We ran r²SCAN on TiW3 in P4/mmm and found that its free-carrier plasma frequency is 7.2 eV, its root mean square electron velocity on the Fermi surface is 0.60 ×10⁶ m/s, its DOS at EF summed over both spin channels is 0.85 per eV per atom, its λep is 0.48, its λtr is 0.45 and its energy below which phonons contribute 50% of the transport coupling constant λtr is 19 meV.

When Ac1 Ca1 Li1 Se3 in P2_1/m is calculated with r2SCAN+rVV10, the volume is 26.7 Å³/atom.

When glassy Ni70Co21Si9 is calculated with r²SCAN (remark: a learned potential made the glass), the mass density is 8.548 g cm⁻³, the average coordination number Z is 12.089, the bond length averaged over all bonds is 2.468 Å and the formation energy is -0.012 eV atom⁻¹.

We ran r²SCAN on Au4 Ba2 Ca1 Ge3 in P-4m2 and found that its CIELAB lightness L* is 78, its CIELAB a* is 0.00, its b* (CIELAB color) is 1 and its CIELAB chroma C* is 1.

When Mg on In's site in Mg2InPN4 in Pmn21 is calculated with HSE06 (remark: further charges may be stable), the acceptor level (0/-1) above Ev is 0.48 eV and the acceptor level (0/-1) below Ec is 2.73 eV.

We ran r²SCAN on Cr4 O13 Rb2 in P2_1/c and found that its hole effective mass along c is 27 m_e.

We ran r²SCAN on As2 P1 Y3 in P-3m1 and found that its EF-referenced center of mass of the occupied P 3p partial DOS is -2.37 eV.

We ran r²SCAN on Ba2 H7 O7 Tl1 in C2/c and found that its elastic modulus c46 is -5.8 GPa.

When Cl6 Cs1 Ir1 Mg1 in P312 is calculated with LDA (remark: doubtful: it includes the strain energy of another functional's geometry), the formation energy is -1.52 eV atom⁻¹.

When free holes in As1 Te1 Y1 in Pnma is calculated with r2SCAN with spin–orbit coupling (remark: The undoped crystal's own electrons and holes change the coefficient by 10 μV/K or more up to 10²¹ per cm³ at 300 K, up to 10²¹ at 600 K and up to 10²¹ at 900 K, and the second set's often at heavier doping and lower temperature too. Those values, of which some even have their sign reversed, hang on the overlap, and on giving electrons and holes the same relaxation time. r2SCAN can close a real gap. HSE06 gives these bands no gap), the Seebeck coefficient (1e+18 cm⁻³ doping, 600 K) is -23 μV K⁻¹, the Seebeck coefficient (1e+19 cm⁻³ doping, 600 K) is -22 μV K⁻¹ and the Seebeck coefficient (1e+20 cm⁻³ doping, 600 K) is -19 μV K⁻¹.

We ran r2SCAN+U on Fe4 O9 W2 in C2 and found that its volume is 11.3 Å³/atom.

We ran r2SCAN+rVV10 on C12H16FeN2O8 in C2/m and found that its nearest-neighbour H–O distance is 0.98 Å, its nearest-neighbour H–C distance is 1.08 Å, its nearest-neighbour C–O distance is 1.26 Å, its nearest-neighbour N–C distance is 1.34 Å, its smallest carbon–carbon separation d_min is 1.38 Å and its nearest-neighbour Fe–O distance is 2.12 Å.

When C8H7N9O8 in P-1 is calculated with r2SCAN+rVV10, the conduction-band effective mass at 6° from the a axis is 7.2 m_e, the effective electron mass at 20° to the b* axis is 15 m_e and the me* at 16° from [01−1] is 29 m_e.

We ran r2SCAN+rVV10 on Hf2 Pt1 Se8 Sn1 in P3m1 (at the lattice parameters of Hf2SnPtS8) (remark: without LO-TO splitting) and found that its highest Γ-point phonon frequency is 286 cm^-1.

When Ag2 Mg7 Sr3 in R-3m is calculated with r²SCAN, the volume is 27.9 Å³/atom.

We ran r²SCAN on C1 Ge1 Ta1 Ti1 in P-6m2 and found that its DOS at the Fermi level (SOC included) is 0.49 per eV per atom.

When Lu2 N1 S1 in P6_3/mmc is calculated with r²SCAN, the unscreened free-carrier plasma energy ħω_p is 4.18 eV, the lowest of the three principal unscreened plasma energies is 2.02 eV, the ħω of the lowest plasmon is 17.46 eV, the solar absorptance of an opaque sample is 58 % and the spectral width of the hyperbolic regime is 0.67 eV.

We ran r²SCAN on Co1 Cu2 Y8 in C2/m and found that its bulk modulus B0 is 52 GPa.

We ran r2SCAN+rVV10 on Ba1 Dy2 S4 in Pnma and found that its electric field gradient (EFG) Vzz at barium nuclei is 3.71 ×10²¹ V/m², its ηQ(Ba) is 0.77, its Ba quadrupolar coupling magnitude is 21.2 MHz and its highest-frequency Ba NQR line is 11.6 MHz.

When the (001) surface of O1 Se1 Te1 in P2_1/m (outermost layer Se, subsurface Te, from the bulk band edges) is calculated with HSE06, the surface ionisation energy is 6.27 eV.

When Ag2 Cu3 Pd4 in C2/m is calculated with r²SCAN, the bulk resistivity times mean free path along the axis where the product is largest is 12.9 ×10⁻¹⁶ Ω m².

When C24H27N3O8SZn in P1 is calculated with r2SCAN+rVV10, the formation energy relative to the convex hull is 188 meV per atom, the cohesive energy (E_coh) is 4.86 eV atom⁻¹ and the ρ is 1.66 g cm⁻³.

We ran r2SCAN+rVV10 on MgPb2As2 in Cmc21 and found that its occupied As 4p band centre relative to the VBM is -2.45 eV.

We ran r²SCAN on B4 Mn1 Zr1 in Pbam and found that its average Bader charge of Zr is 1.84 e, its average Bader charge of Mn is 0.65 e and its average Bader charge of B is -0.62 e.